Calculated properties

According to SOGGA, SrTa2O6 in P4/mmm has a cell volume V of 122.7 Å³ and a number of atoms in the cell of 9.
According to r2SCAN+rVV10, CoC4N2H8O4 in C2/m, #12 has a unit cell volume of 320.8 Å³, a number of formula units Z of 2 and a volume per atom of 8.442 Å³.
At the r2SCAN+U level, Ca4Mn3SbO12 in P-1 shows a volume of the conventional unit cell (20 atoms) of 219.6 Å³ and a volume per atom of 10.98 Å³.
At the MACE-MPA-0 (machine-learned potential) level, NiO in R-3m, #166 shows a unit-cell volume (hexagonal axes) of 57.54 Å³ and a number of formula units Z of 3.